First-principles data

r2SCAN run on Au5Sc [Cmmm] finished: reflectance dip wavelength = 500 nm, reflectance at the local minimum of the reflection spectrum = 36 %
r2SCAN run on IrNbNiRu [Pmmm] finished: reflectance dip wavelength = 400 nm, reflectance at the local minimum of the reflection spectrum = 63 %
r2SCAN run on GeHfNi2 [P6_3/mmc] finished: reflectance dip wavelength = 470 nm, reflectance at the local minimum of the reflection spectrum = 40 %
r2SCAN run on BaLaPd4Sn2 [P-6m2] finished: reflectance dip wavelength = 600 nm, reflectance at the local minimum of the reflection spectrum = 36 %
r2SCAN run on Mg2RuZn3 [R-3m] finished: reflectance dip wavelength = 600 nm, reflectance at the local minimum of the reflection spectrum = 46 %
r2SCAN run on Ca4Ga3 [R-3m] finished: reflectance dip wavelength = 520 nm, reflectance at the local minimum of the reflection spectrum = 56 %
r2SCAN run on LaPd4In2Al [R-3m] finished: reflectance dip wavelength = 420 nm, reflectance at the local minimum of the reflection spectrum = 35 %
r2SCAN run on Sb3Sc3Zr2 [P6_3/mcm] finished: reflectance dip wavelength = 400 nm, reflectance at the local minimum of the reflection spectrum = 36 %